Within r2SCAN+rVV10, F6Mn2Sr (C2/m, #12) (remark: not the ground state) is found to have a total magnetic moment of 10.00 μB per formula unit. O3Sb2Sr3Te3 (R3m, #160) was studied in r2SCAN+rVV10, where its total magnetic moment per formula unit equals 0.00 μB. lutetium oxide fluoride (P4/nmm, #129) was studied in r2SCAN+D4, where its net moment equals 0.00 μB per formula unit. Within DFT (r2SCAN), Hf8MnPd3 (P4/mmm, #123) is found to have a net magnetic moment per formula unit of 0.00 μB.